Hf2ZrSiC4 [No. 160] was studied in PET-OMat-S (machine-learned potential), where its formation enthalpy equals -0.45 eV/atom.
Within r2SCAN, CdAuCe [No. 189] is found to have a formation enthalpy of -0.67 eV/atom.
Within LDA+SOC, MgSiPSb [No. 24] (remark: doubtful: it includes the strain energy of another functional's geometry) is found to have a formation enthalpy of -0.18 eV/atom.
GaIr2O6 [P321] was studied in r2SCAN, where its formation enthalpy equals -1.14 eV/atom.
Al5Mn2Cr [No. 139] was studied in PBEsol, where its formation enthalpy equals -0.16 eV/atom.
Within r2SCAN+rVV10, PdHgKCl6 [No. 5] is found to have a formation enthalpy of -1.06 eV/atom.
ZnAg2RbF8 [No. 2] was studied in r2SCAN, where its formation enthalpy equals -1.86 eV/atom.
Ga2Zn [No. 225] was studied in mBEEF, where its formation enthalpy equals 0.00 eV/atom.
Within PBEsol, Au2AgInSb [P3m1] is found to have a formation enthalpy of -0.02 eV/atom.
Fe2CoO4 [No. 74] was studied in B3LYP, where its formation enthalpy equals -1.75 eV/atom. In experiments on Fe2CoO4 (cubic, Fd-3m), the formation enthalpy is -1088.7 kJ/mol (298 K).
Pb3SeTe2 [No. 71] was studied in r2SCAN, where its formation enthalpy equals -0.55 eV/atom.
Within MS2, NaNO2 [No. 44] is found to have a formation enthalpy of -0.87 eV/atom. In the lab, NaNO2 (Imm2) shows a formation enthalpy of -358.65 kJ/mol (298 K).
Rb2MgZnP2 [Ibam] was studied in r2SCAN+rVV10, where its formation enthalpy equals -0.65 eV/atom.
Bi3O4I [P4/mmm] was studied in BEEF-vdW, where its formation enthalpy equals -1.24 eV/atom.
rock-salt SrS [Fm-3m] was studied in HSE06, where its formation enthalpy equals -2.33 eV/atom. Measurements on it find a formation enthalpy of -452.7 kJ/mol (cubic, 298 K).
VB2F8 [No. 12] was studied in r2SCAN+U+rVV10, where its formation enthalpy equals -3.00 eV/atom.
Within r2SCAN, Ni5CoSi2 [No. 123] is found to have a formation enthalpy of -0.39 eV/atom.
Sn3Co2La9 [No. 164] was studied in r2SCAN, where its formation enthalpy equals -0.49 eV/atom.
Within r2SCAN, GaCrMn2 [No. 123] is found to have a formation enthalpy of -0.10 eV/atom.
face-centered cubic Pd was studied in r2SCAN, where its formation enthalpy equals 0.00 eV/atom.
Within r2SCAN+rVV10, Sb3AsTe6 [No. 11] is found to have a formation enthalpy of -0.06 eV/atom.
Within r2SCAN+rVV10, RbKBa2Br6 [R3] is found to have a formation enthalpy of -2.24 eV/atom.
Sr2PdAu4Ge3 [P-4m2] was studied in r2SCAN, where its formation enthalpy equals -0.51 eV/atom.
InLa4RbTe4 [No. 12] was studied in r2SCAN+rVV10, where its formation enthalpy equals -1.55 eV/atom.
Within r2SCAN, Al2ZnAu5 [No. 15] is found to have a formation enthalpy of -0.21 eV/atom.
Within r2SCAN, TaNb2Pd8 [C2/m] is found to have a formation enthalpy of -0.38 eV/atom.
Within r2SCAN, Pd5Ag [Pmmn] is found to have a formation enthalpy of -0.01 eV/atom.
Within r2SCAN, PtSrBaGe [No. 160] is found to have a formation enthalpy of -0.78 eV/atom.
Within r2SCAN+rVV10, Bi2La4SbTe [No. 10] is found to have a formation enthalpy of -1.52 eV/atom.
IrCr2BiO8 [No. 65] was studied in r2SCAN+U, where its formation enthalpy equals -1.58 eV/atom.
Within rev-vdW-DF2, PdS2Cl6 [No. 2] is found to have a formation enthalpy of -0.45 eV/atom.
Within r2SCAN, Ir2LaSrP2 [No. 164] is found to have a formation enthalpy of -1.14 eV/atom.